| Compound | Space group | System | Theory | Energy to exchange two nearby atoms [eV] |
|---|---|---|---|---|
| Mg2GeSiN4 | Pmn21 | Ge and Si on each other's sites, charge: 0 | r2SCAN | 0.13 |